First-principles data

HfWRuC [P-6m2] by PET-MAD-S 1.6 (machine-learned potential) → bulk modulus B0 246 GPa